Computed values

Formula & Space group & Method & Result \\
\hline
Ag$_{5}$RhPt$_{2}$ & P3m1 & PBEsol & volume of the conventional unit cell (Z = 1) 125.5 Å³ \\
PbPd6Bi & Amm2 & PBEsol & cell volume V (48 atoms) 797.5 Å³ \\
ScHfIr$_{2}$ & Cmmm & PET-OMat-S (machine-learned potential) & cell volume V (Z = 2) 138.7 Å³ \\
FePt$_{2}$Ni & P4/mmm & N12 & unit cell volume 52.57 Å³; number of formula units Z 1 \\